Sm2OS2 (P21/c) by r²SCAN => phonon contribution to the entropy (T = 50 K) 13.5 J/(mol K), phonon contribution to the entropy (T = 100 K) 45.0 J/(mol K), phonon contribution to the entropy (T = 200 K) 102.5 J/(mol K), phonon contribution to the entropy (T = 298 K) 144.5 J/(mol K), phonon contribution to the entropy (T = 600 K) 226.5 J/(mol K), phonon contribution to the entropy (T = 1000 K) 289.0 J/(mol K)
TaOBr2Cl (C2/m) by r²SCAN+rVV10 => phonon contribution to the entropy (T = 50 K) 30.0 J/(mol K), phonon contribution to the entropy (T = 100 K) 71.5 J/(mol K), phonon contribution to the entropy (T = 200 K) 133.5 J/(mol K), phonon contribution to the entropy (T = 298 K) 176.5 J/(mol K), phonon contribution to the entropy (T = 600 K) 258.5 J/(mol K), phonon contribution to the entropy (T = 1000 K) 321.0 J/(mol K)
orthorhombic In4NiSr (Cmcm) by r²SCAN => phonon contribution to the entropy (T = 50 K) 43.2 J/(mol K), phonon contribution to the entropy (T = 100 K) 112.8 J/(mol K), phonon contribution to the entropy (T = 200 K) 204.6 J/(mol K), phonon contribution to the entropy (T = 298 K) 262.2 J/(mol K), phonon contribution to the entropy (T = 600 K) 365.4 J/(mol K), phonon contribution to the entropy (T = 1000 K) 441.6 J/(mol K)
Hf2Ru3Sb2 (R3m) by r²SCAN => phonon contribution to the entropy (T = 50 K) 17.5 J/(mol K), phonon contribution to the entropy (T = 100 K) 72.8 J/(mol K), phonon contribution to the entropy (T = 200 K) 168.0 J/(mol K), phonon contribution to the entropy (T = 298 K) 232.4 J/(mol K), phonon contribution to the entropy (T = 600 K) 350.7 J/(mol K), phonon contribution to the entropy (T = 1000 K) 438.9 J/(mol K)
NiAs-type NiBi (P63/mmc) by r²SCAN => phonon contribution to the entropy (T = 50 K) 12.4 J/(mol K), phonon contribution to the entropy (T = 100 K) 34.2 J/(mol K), phonon contribution to the entropy (T = 200 K) 64.2 J/(mol K), phonon contribution to the entropy (T = 298 K) 83.4 J/(mol K), phonon contribution to the entropy (T = 600 K) 117.6 J/(mol K), phonon contribution to the entropy (T = 1000 K) 143.0 J/(mol K); vs measured: standard entropy = 88.3 J/(mol K) (hexagonal, 298 K)
perovskite praseodymium orthochromite (PrCrO3) by r²SCAN+U => phonon contribution to the entropy (T = 50 K) 5.5 J/(mol K), phonon contribution to the entropy (T = 100 K) 21.5 J/(mol K), phonon contribution to the entropy (T = 200 K) 60.5 J/(mol K), phonon contribution to the entropy (T = 298 K) 95.0 J/(mol K), phonon contribution to the entropy (T = 600 K) 170.5 J/(mol K), phonon contribution to the entropy (T = 1000 K) 231.5 J/(mol K)
monoclinic KH4C2PO6 (P2_1) by r²SCAN => phonon contribution to the entropy (T = 50 K) 24 J/(mol K), phonon contribution to the entropy (T = 100 K) 69 J/(mol K), phonon contribution to the entropy (T = 200 K) 144 J/(mol K), phonon contribution to the entropy (T = 298 K) 204 J/(mol K), phonon contribution to the entropy (T = 600 K) 350 J/(mol K), phonon contribution to the entropy (T = 1000 K) 489 J/(mol K)
tetragonal CuGaMg2Se4 (I-42m) by r²SCAN => phonon contribution to the entropy (T = 50 K) 36.8 J/(mol K), phonon contribution to the entropy (T = 100 K) 100.8 J/(mol K), phonon contribution to the entropy (T = 200 K) 204.8 J/(mol K), phonon contribution to the entropy (T = 298 K) 276.0 J/(mol K), phonon contribution to the entropy (T = 600 K) 410.4 J/(mol K), phonon contribution to the entropy (T = 1000 K) 511.2 J/(mol K)
monoclinic CaV2O6 (calcium metavanadate) (C2/c) by r²SCAN => phonon contribution to the entropy (T = 50 K) 20.7 J/(mol K), phonon contribution to the entropy (T = 100 K) 56.7 J/(mol K), phonon contribution to the entropy (T = 200 K) 129.6 J/(mol K), phonon contribution to the entropy (T = 298 K) 189.0 J/(mol K), phonon contribution to the entropy (T = 600 K) 318.6 J/(mol K), phonon contribution to the entropy (T = 1000 K) 425.7 J/(mol K); vs measured: CaV2O6 (C2/m): standard entropy = 179.1 J/(mol K) (single crystal, 298 K)
monoclinic Ca5SnTe6 (C2/m) by r²SCAN+rVV10 => phonon contribution to the entropy (T = 50 K) 78 J/(mol K), phonon contribution to the entropy (T = 100 K) 209 J/(mol K), phonon contribution to the entropy (T = 200 K) 390 J/(mol K), phonon contribution to the entropy (T = 298 K) 504 J/(mol K), phonon contribution to the entropy (T = 600 K) 709 J/(mol K), phonon contribution to the entropy (T = 1000 K) 862 J/(mol K)
trigonal Ca10O24P6Te (P-3) by r²SCAN => phonon contribution to the entropy (T = 50 K) 53 J/(mol K), phonon contribution to the entropy (T = 100 K) 205 J/(mol K), phonon contribution to the entropy (T = 200 K) 521 J/(mol K), phonon contribution to the entropy (T = 298 K) 783 J/(mol K), phonon contribution to the entropy (T = 600 K) 1357 J/(mol K), phonon contribution to the entropy (T = 1000 K) 1837 J/(mol K)
tetragonal CoPt8 (I4/mmm) by r²SCAN => phonon contribution to the entropy (T = 50 K) 42.3 J/(mol K), phonon contribution to the entropy (T = 100 K) 132.3 J/(mol K), phonon contribution to the entropy (T = 200 K) 265.5 J/(mol K), phonon contribution to the entropy (T = 298 K) 351.0 J/(mol K), phonon contribution to the entropy (T = 600 K) 504.9 J/(mol K), phonon contribution to the entropy (T = 1000 K) 619.2 J/(mol K)
CsZnH3 (P21/c) by r²SCAN => phonon contribution to the entropy (T = 50 K) 30.0 J/(mol K), phonon contribution to the entropy (T = 100 K) 59.0 J/(mol K), phonon contribution to the entropy (T = 200 K) 96.5 J/(mol K), phonon contribution to the entropy (T = 298 K) 124.0 J/(mol K), phonon contribution to the entropy (T = 600 K) 185.0 J/(mol K), phonon contribution to the entropy (T = 1000 K) 240.0 J/(mol K)
tetragonal SrGa2S4 (strontium gallium sulfide) (I422) by r²SCAN => phonon contribution to the entropy (T = 50 K) 24.5 J/(mol K), phonon contribution to the entropy (T = 100 K) 72.1 J/(mol K), phonon contribution to the entropy (T = 200 K) 155.4 J/(mol K), phonon contribution to the entropy (T = 298 K) 215.6 J/(mol K), phonon contribution to the entropy (T = 600 K) 331.1 J/(mol K), phonon contribution to the entropy (T = 1000 K) 418.6 J/(mol K)
tetragonal VSbO4 (vanadium antimonate) (I4_1md) by r²SCAN => phonon contribution to the entropy (T = 50 K) 3.0 J/(mol K), phonon contribution to the entropy (T = 100 K) 15.6 J/(mol K), phonon contribution to the entropy (T = 200 K) 54.6 J/(mol K), phonon contribution to the entropy (T = 298 K) 92.4 J/(mol K), phonon contribution to the entropy (T = 600 K) 180.0 J/(mol K), phonon contribution to the entropy (T = 1000 K) 252.0 J/(mol K)
SrMgSi2 (Pnma) by r²SCAN => phonon contribution to the entropy (T = 50 K) 8.0 J/(mol K), phonon contribution to the entropy (T = 100 K) 32.4 J/(mol K), phonon contribution to the entropy (T = 200 K) 80.0 J/(mol K), phonon contribution to the entropy (T = 298 K) 114.4 J/(mol K), phonon contribution to the entropy (T = 600 K) 180.4 J/(mol K), phonon contribution to the entropy (T = 1000 K) 230.8 J/(mol K)